Simulation summary

r²SCAN+U predicts that CuMgMn3O8 [C2/m, no. 12] has a conduction-band density-of-states effective mass of 4.2 m_0, a conduction band effective density of states Nc at 300 K of 2.2e+20 per cm³, a CB1–CB2 separation within the CBM spin channel of 0.04 eV, a ΔE from CBM to opposite-spin CBM of 0.51 eV, a hole mass of 2.7 m_0 and a hole density-of-states effective mass of 2.6 m_0.
r²SCAN+rVV10 gives C7H9LiO9S [P-1, no. 2] a conduction-band density-of-states effective mass of 8.8 m_0, a conduction band effective density of states Nc at 300 K of 6.5e+20 per cm³, a splitting between the lowest and second-lowest conduction bands of 0.72 eV, a hole mass of 3.7 m_0, a hole density-of-states effective mass of 7.7 m_0 and an effective density of states for holes at T = 300 K of 5.3e+20 per cm³.
r²SCAN+U gives MgInMoO4 [Imma, no. 74] a conduction-band density-of-states effective mass of 0.35 m_0, a conduction band effective density of states Nc at 300 K of 5.3e+18 per cm³, a CB1–CB2 separation within the CBM spin channel of 1.72 eV, a hole mass of 5.5 m_0, a hole density-of-states effective mass of 16 m_0 and an effective density of states for holes at T = 300 K of 1.7e+21 per cm³.
r²SCAN+U predicts that Tl2NiF4 [I4/mmm, no. 139] has a conduction-band density-of-states effective mass of 1.1 m_0, a conduction band effective density of states Nc at 300 K of 2.8e+19 per cm³, a CB1–CB2 separation within the CBM spin channel of 0.10 eV, a hole mass of 2.1 m_0, a hole density-of-states effective mass of 3.6 m_0 and an effective density of states for holes at T = 300 K of 1.7e+20 per cm³.
r²SCAN predicts that CaMgVO4F [C2/c, no. 15] has a conduction-band density-of-states effective mass of 6.0 m_0, a conduction band effective density of states Nc at 300 K of 3.7e+20 per cm³, a splitting between the lowest and second-lowest conduction bands of 0.04 eV, a hole mass of 5.1 m_0, a hole density-of-states effective mass of 8.1 m_0 and an effective density of states for holes at T = 300 K of 5.8e+20 per cm³.
r²SCAN predicts that CsRbTc2O8 [R-3m] has a conduction-band density-of-states effective mass of 10 m_0, a conduction band effective density of states Nc at 300 K of 8e+20 per cm³, a splitting between the lowest and second-lowest conduction bands of 0.00 eV, a hole mass of 7.6 m_0, a hole density-of-states effective mass of 14 m_0 and an effective density of states for holes at T = 300 K of 1.3e+21 per cm³.
r²SCAN gives Rb2PdC2 [P-3m1, no. 164] a conduction-band density-of-states effective mass of 1.2 m_0, a conduction band effective density of states Nc at 300 K of 3.3e+19 per cm³, a splitting between the lowest and second-lowest conduction bands of 0.96 eV, a hole mass of 0.79 m_0, a hole density-of-states effective mass of 13 m_0 and an effective density of states for holes at T = 300 K of 1.1e+21 per cm³.
r²SCAN predicts that KNb5O13 [Pbcm, no. 57] has a conduction-band density-of-states effective mass of 4.5 m_0, a conduction band effective density of states Nc at 300 K of 2.4e+20 per cm³, a splitting between the lowest and second-lowest conduction bands of 0.00 eV, a hole mass of 3.1 m_0, a hole density-of-states effective mass of 4.3 m_0 and an effective density of states for holes at T = 300 K of 2.2e+20 per cm³.
r²SCAN gives cubic CdO2 [Pa-3, no. 205] a conduction-band density-of-states effective mass of 9.4 m_0, a conduction band effective density of states Nc at 300 K of 7.2e+20 per cm³, a splitting between the lowest and second-lowest conduction bands of 1.11 eV, a hole mass of 1.2 m_0, a hole density-of-states effective mass of 2.6 m_0 and an effective density of states for holes at T = 300 K of 1.1e+20 per cm³.
r²SCAN gives BaPd2S4 [P21/m] a conduction-band density-of-states effective mass of 1.0 m_0, a conduction band effective density of states Nc at 300 K of 2.6e+19 per cm³, a splitting between the lowest and second-lowest conduction bands of 0.84 eV, a hole mass of 1.9 m_0, a hole density-of-states effective mass of 5.1 m_0 and an effective density of states for holes at T = 300 K of 2.9e+20 per cm³.
r²SCAN gives Ba2SiO2S2 [P21/m, no. 11] a conduction-band density-of-states effective mass of 0.80 m_0, a conduction band effective density of states Nc at 300 K of 1.8e+19 per cm³, a splitting between the lowest and second-lowest conduction bands of 0.74 eV, a hole mass of 1.5 m_0, a hole density-of-states effective mass of 3.1 m_0 and an effective density of states for holes at T = 300 K of 1.4e+20 per cm³.
r²SCAN+rVV10 gives CsLiTl2Br8 [R32, no. 155] a conduction-band density-of-states effective mass of 0.59 m_0, a conduction band effective density of states Nc at 300 K of 1.1e+19 per cm³, a splitting between the lowest and second-lowest conduction bands of 0.23 eV, a hole mass of 2.3 m_0, a hole density-of-states effective mass of 3.1 m_0 and an effective density of states for holes at T = 300 K of 1.4e+20 per cm³.